Calculated properties

At the DFT (r2SCAN) level, orthorhombic BaAg₃Al₅ (Cmcm, #63) shows a cell volume (Z = 4) of 752.0 Å³.